| Compound | Symmetry | System | Functional | Result | experimental value |
|---|---|---|---|---|---|
| MgSiAsP | I212121 | O on P's site, in the growth that favours it most | r2SCAN with HSE06 band edges | E_form (E_F at midgap) 2.37 eV | - |
| YbOBr | #129 | - | r2SCAN+rVV10 | distance to the convex hull 5 meV per atom; cohesion energy 5.07 eV/atom; theoretical density 7.65 g/cm³; formation enthalpy with spin-orbit coupling -2.919 eV/atom | density = 7.504 g/cm³ |